With PET-OMat-S (machine-learned potential), we obtain for rock-salt ZnTe a unit cell volume (8 atoms) of 193.5 Å³.
With vdW-DF3-opt2, we obtain for Sr2RhCoSi2 (P-4m2) a unit cell volume of 137.4 Å³ and a number of atoms in the cell of 6.
Calculations on Zr2Ru3PtSi2Ge (Amm2, No. 38) with BEEF-vdW yield a unit-cell volume of 283.3 Å³ and a number of atoms in the cell of 18.
With r²SCAN, we obtain for Ba2Fe2Al2H13 (P1, No. 1) a conventional cell volume (Z = 1) of 186.8 Å³ and a volume per atom of 9.830 Å³.
Calculations on Co3IrPt4Si4 (I-42m) with r²SCAN yield a conventional cell volume of 316.5 Å³ and a number of atoms in the cell of 24.
With TM, we obtain for HfAgZn2 (F-43m, No. 216) a cell volume of 259.0 Å³, a number of atoms in the cell of 16 and a volume per atom of 16.19 Å³.
With LDA, we obtain for Ba2AgCuO4 (P4/mmm, No. 123) a volume of the unit cell (8 atoms) of 120.9 Å³ and a volume per atom of 15.11 Å³.
With r²SCAN, we obtain for Ba6Zn5Ga (Cmmm, No. 65) a unit-cell volume of 814.3 Å³, a number of formula units Z of 2 and a volume per atom of 33.93 Å³.
With PBEsol, we obtain for InGaN2 (R3m) a cell volume V (hexagonal axes) of 160.9 Å³ and a number of formula units Z of 3.
With r²SCAN, we obtain for Sc3GaC (Pm-3m, No. 221) a unit cell volume of 89.10 Å³, a number of formula units Z of 1 and a volume per atom of 17.82 Å³.
Calculations on Gd2Rh15Ga2C3 (R-3m, No. 166) with PBE+U yield a volume of the unit cell (hexagonal axes, Z = 3) of 991.3 Å³.
Calculations on Co2GaSb (C2/m, No. 12) with r²SCAN yield a unit cell volume of 235.4 Å³ and a number of formula units Z of 4.
With PBEsol, we obtain for InGa2Sb3 (I-4m2) a conventional cell volume of 366.5 Å³, a number of formula units Z of 2 and a volume per atom of 30.54 Å³.
Calculations on Na2BiSbO6 (R3, No. 146) with PBE yield a unit cell volume (hexagonal axes, Z = 3) of 390.1 Å³.
With SevenNet-l3i5 (machine-learned potential), we obtain for Cd3Al2GaBi3Te3 (Cm) a unit cell volume of 839.3 Å³, a number of formula units Z of 2 and a volume per atom of 34.97 Å³.
With r²SCAN+rVV10, we obtain for TaSeS (P63mc, No. 186) a unit cell volume (Z = 2) of 125.0 Å³ and a volume per atom of 20.84 Å³.